DFT results

r2SCAN meta-GGA gives LaRh2SnP (space group P4/nmm) a bulk modulus of 128 GPa.

r2SCAN+U predicts that Ba2NiF6 (space group I4/mmm) has an energy above hull of 6 meV/atom and a density of 5.54 g/cm³.

r2SCAN meta-GGA predicts that Ti2InC MAX phase has a colour CIELAB (L*) of 77, a colour CIELAB (a*) of -1, a colour CIELAB (b*) of 5 and a colour CIELAB (C*) of 5.

HSE06 + spin-orbit coupling predicts that electron transport in Li2TaNbO6 (space group R3) has a Seebeck coefficient at 300 K (doping 1e+18 per cm³) of -709 μV/K, a Seebeck coefficient at 300 K (doping 1e+19 per cm³) of -511 μV/K, a Seebeck coefficient at 300 K (doping 1e+20 per cm³) of -317 μV/K and a Seebeck coefficient at 300 K (doping 1e+21 per cm³) of -145 μV/K.

r2SCAN meta-GGA gives CaOsSi (space group P4/nmm) a field gradient Vzz (Ca) of -1.87 ×10²¹ V/m², a field gradient's asymmetry (Ca) of 0.00, a quadrupole coupling size (Ca) of 1.85 MHz, a highest NQR line (Ca) of 0.396 MHz, a field gradient Vzz (Si) of 1.13 ×10²¹ V/m² and a field gradient's asymmetry (Si) of 0.00.

r2SCAN meta-GGA gives La2Ni4CuSn3 (space group P-4m2) a width of hyperbolic range of 0.00 eV and a mean interband ε2 from 800 to 2500 nm of 27.

r2SCAN meta-GGA gives W3Mo5 (space group Im-3m) an interband ε2 (0.5 eV) of 56, an interband ε2 (0.75 eV) of 33, an interband ε2 (1 eV) of 26, an interband ε2 (1.25 eV) of 21, an interband ε2 (1.5 eV) of 22 and an interband ε2 (2 eV) of 25.

DFT (PBEsol) predicts that 4H-zinc(II) sulfide (space group P63mc) (uniaxial strain ∥ [1-100]: -3%, transverse dimensions constant) has an energy relative to the unstrained cell of 8.293 meV/atom and a uniaxial stress, positive in tension of -4.003 GPa.

r2SCAN meta-GGA predicts that Sr2BN2I (space group P21/m) has an electronic permittivity of 3.56, an ionic permittivity of 4.06, a refractive index of 1.89, a birefringence of 0.051, a reflectance below the gap of 0.094 and an electronic polarisability of 15.9 Å³ per formula unit.

r2SCAN meta-GGA predicts that La5CoAg2 (space group Pbam) has a magnetisation of 0.013 T and a spin polarisation at Fermi level of 2 %.

r2SCAN+rVV10 predicts that ZnC4N2S4O8F12 (zinc bis(trifluoromethylsulfonyl)imide) (space group P21/c) has an electron density of states mass of 8.8 m_e, an effective density of conduction states at 300 K of 6.6e+20 per cm³, a distance to the next conduction band of 0.00 eV, a hole mass of 21 m_e, a hole density of states mass of 13 m_e and an effective density of valence states at 300 K of 1.1e+21 per cm³.

r2SCAN meta-GGA predicts that Ti2Mo6Al (space group C2/m) has a quadrupole coupling size (Al) of 0.986 MHz and a highest NQR line (Al) of 0.262 MHz.

r2SCAN meta-GGA predicts that IrAu2Sn4 (space group C2/m) has a plasma frequency of 4.99 eV, a rms Fermi velocity of 7.67 ×10⁵ m/s, a resistivity times mean free path of 16.0 ×10⁻¹⁶ Ω m², a lowest plasma frequency of 3.86 eV, a highest plasma frequency of 6.24 eV and a resistivity times mean free path along best axis of 11.0 ×10⁻¹⁶ Ω m².

r2SCAN meta-GGA predicts that GaAl2P3 (space group P3m1) (-3.6% equibiaxial strain in (0001)) (remark: without LO-TO splitting) has a top optical phonon of 474 cm⁻¹.

r2SCAN meta-GGA predicts that Hf2GeSb3 (space group P-4m2) has a nearest neighbours (Ge–Sb) of 2.79 Å, a nearest neighbours (Hf–Ge) of 2.97 Å and a nearest neighbours (Hf–Sb) of 2.97 Å.

DFT-LDA gives NiAs-type barium monoxide (space group P63/mmc) (-1% equibiaxial strain in (10-10)) (remark: doubtful) a hole mass (harmonic mean over directions) of 0.729 m_e.

r2SCAN meta-GGA gives ZnO (space group P63mc) (at 300 K) a frequency below which heat is carried (50%) of 72 cm-1 and a frequency below which heat is carried (90%) of 165 cm-1.

r2SCAN meta-GGA gives Cr6C3N (space group C2/m) a nearest neighbours (Cr–N) of 1.95 Å and a nearest neighbours (Cr–C) of 1.97 Å.

r2SCAN meta-GGA gives GaAl3N4 (space group P-43m) a highest phonon frequency of 874 cm-1, a highest longitudinal phonon frequency at gamma of 874 cm-1, a mean phonon frequency of 504 cm-1, a Debye temperature of the mean phonon frequency of 967 K, a widest phonon gap of 16 cm-1 and a zero point energy of 93.8 meV/atom.

r2SCAN meta-GGA gives TiW7 (space group Im-3m) (at 600 kelvin) a frequency below which heat is carried (50%) of 102 cm-1 and a frequency below which heat is carried (90%) of 166 cm-1.

r2SCAN meta-GGA gives W4Ir5Zn (space group P4/mmm) a shear modulus of 178 GPa, a Young's modulus of 450 GPa, a Poisson ratio of 0.27, a density of 20 g/cm³, a hydrostatic bulk modulus of 319 GPa and a universal anisotropy index of 0.52.

r2SCAN meta-GGA predicts that Ni2RhIr2 (space group Immm) has a width of the hyperbolic range of photon energy of 0.00 eV, a chroma C* of 2, a lightness L* of 89, a redness a* of 0.00, a yellowness b* of 2 and a least plasma energy over polarisations of 4.65 eV.

HSE06 hybrid DFT predicts that SrCd2Sb2 (space group P-3m1) has a computed least direct gap of 0.68 eV, a computed band gap with spin-orbit coupling of 0.40 eV and a computed least direct gap with spin-orbit coupling of 0.44 eV.

WC gives Hf2TaV3C4 (space group C2) (remark: doubtful: it includes the strain energy of another functional's geometry) an energy of mixing from HfV2C2 and HfTa2C2 in the Immm structure of 18.86 meV/atom.

r2SCAN+rVV10 predicts that Na2CrHf2Te6 (space group C2/m) has a site moments (Cr) of 3.60 μB and a site moments (Hf) of 0.08 μB.

r2SCAN+rVV10 predicts that Na2CdGeS4 (space group I-4) has an energy above hull of 20 meV/atom, a cohesive energy of 3.42 eV/atom and a density of 3.08 g/cm³.

r2SCAN+rVV10 gives a (211)-oriented surface of NaPrTe2 (space group Fd-3m) (terminated by half a layer of NaPrTe2 over NaPrTe2, from the bulk band edges) (remark: 4f levels left out) a surface ionization energy of 4.95 eV.

r2SCAN shifted to the HSE06 gap predicts that TlCr2PaO8 (space group C2/m) has a refractive index at 589 nm (along b) of 2.16, a refractive index at 589 nm (at 46° from c) of 2.17 and a refractive index at 589 nm (at 44° from a) of 2.28.

r2SCAN+rVV10 with HSE06 band edges predicts that a film of F-43m BeTe (110) on P-4m2 AlInP2 (100) [zincblende (110)], lattice match 2 (remark: not checked against measurements) has a valence offset (film less substrate) of 0.38 eV and a conduction offset (film less substrate) of 0.57 eV.

r2SCAN meta-GGA predicts that ZrPdPtAu (space group I-4m2) has a quadrupole coupling size (Pd) of 32.1 MHz and a highest NQR line (Pd) of 9.64 MHz.

r2SCAN meta-GGA gives MgV2Rh3 (space group P4/mmm) a states at the Fermi level per eV per atom of its element (V 3d) of 1.08 and a states at the Fermi level per eV per atom of its element (Rh 4d) of 0.40.

PET-OMat-S (machine-learned potential) predicts that WMoRuRh (space group P4/mmm) (2:2 superlattice) has a volume of 14.9 Å³ per atom.